First-principles data

CoSn8 (space group P-62m) by DFT (r2SCAN) => mean Co Bader volume 14.8 Å3, mean Sn Bader volume 26.5 Å3
BaRhBiSb (space group Cmcm) by r2SCAN+rVV10 => mean Ba Bader volume 27.6 Å3, mean Rh Bader volume 23.1 Å3, mean Bi Bader volume 26.9 Å3, mean Sb Bader volume 35.7 Å3